| compound | space group | method | remark | highest zone-center phonon frequency [cm⁻¹] |
|---|---|---|---|---|
| Rb3PdH5 | #127 | r2SCAN | without LO-TO splitting | 1894 |